Calculated properties

When Ga<sub>6</sub>NaPd (P4/mmm, tetragonal) is calculated with MACE-MPA-0 (machine-learned potential), the volume of the unit cell (Z = 1) is 159.2 Å³. When Zn6P3As (R-3m) is calculated with PET-MAD-S 1.6 (machine-learned potential), the unit cell volume (hexagonal axes) is 553.8 Å³ and the number of atoms in the cell is 30. We ran DFT (r2SCAN) on AsNiO<sub>4</sub> (I4<sub>1</sub>md, tetragonal) and found that its cell volume V is 222.0 Å³ and its number of formula units Z is 4. When 2H-CSi (P6<sub>3</sub>mc, hexagonal) is calculated with optB88-vdW, the unit cell volume (Z = 2) is 41.93 Å³. When rutile MgF2 (P42/mnm) is calculated with PET-OMAD-S (machine-learned potential), the cell volume is 65.90 Å³ and the number of formula units Z is 2. When LaNbS<sub>4</sub> (P2/c, monoclinic) is calculated with DFT (r2SCAN), the unit cell volume (Z = 2) is 284.1 Å³. When alpha-AlLiO<sub>2</sub> is calculated with MACE-MPA-0 (machine-learned potential), the unit-cell volume (hexagonal axes, Z = 3) is 99.85 Å³. We ran DFT-PBEsol on zavaritskite (BiFO) (P4/nmm, tetragonal) and found that its volume of the conventional unit cell (Z = 2) is 90.54 Å³. We ran DFT-PBE on sulvanite-type Cu3TaSe4 (P-43m) and found that its cell volume (8 atoms) is 188.9 Å³. When Cl<sub>3</sub>GeRb (P2<sub>1</sub>/m, monoclinic) is calculated with DFT (r2SCAN), the conventional cell volume (10 atoms) is 312.4 Å³. When Cd5SSe4 (R3m) is calculated with DFT-PBEsol, the volume of the conventional unit cell (hexagonal axes) is 822.3 Å³ and the number of formula units Z is 3. We ran hybrid DFT (HSE06) on GaAl3O6 (Cm) and found that its unit cell volume is 193.6 Å³, its number of formula units Z is 2 and its volume per atom is 9.680 Å³.